DFT results

Ni2BC (space group Amm2), 3 + 3 superlattice by r²SCAN → formation energy 0.19 eV/atom
orthorhombic Zr4BN (space group Imma) by r²SCAN → formation energy -0.91 eV/atom
hexagonal YNi6P4 (space group P-6m2) by r2SCAN-L (remark: doubtful: it includes the strain energy of another functional's geometry) → formation energy -0.66 eV/atom
Rb2SiSeS2 (space group C2/m) by r2SCAN+rVV10 → formation energy -1.27 eV/atom
cubic Sc4Ir7Ge6 (space group Im-3m) by r²SCAN → formation energy -0.93 eV/atom
monoclinic LiBO2 (space group P21/c) by GGA-PBEsol → formation energy -2.42 eV/atom [measured: formation enthalpy = -1032.2 kJ/mol, or -2.6745 eV/atom (298.15 K)]
CaFeAuP (space group P4/nmm) by r²SCAN → formation energy -0.73 eV/atom
orthorhombic Mo2Ru2CoIrSi6 (space group Fmm2) by BEEF-vdW → formation energy -0.25 eV/atom
tetragonal Cu6Ni2Al3GeS12 (space group I-4) by r²SCAN → formation energy -0.69 eV/atom
trigonal AgAlP2S6 (space group P-31c) by HSE06+D3 → formation energy -0.53 eV/atom
tetragonal Y4Si2N (space group I4/mmm) by GGA-PBEsol → formation energy -0.98 eV/atom
rhombohedral Ga2B2N3P (space group R3m) by r²SCAN → formation energy -0.50 eV/atom
BiSbO4 (space group I41/a) by r2SCAN+rVV10 → formation energy -1.46 eV/atom
trigonal In2AlF9 (space group P321) by r²SCAN → formation energy -3.13 eV/atom
podlesnoite (BaCa2(CO3)2F2) by r²SCAN → formation energy -2.86 eV/atom
tetragonal Ta4SiP (space group P4/mcc) by r²SCAN → formation energy -0.65 eV/atom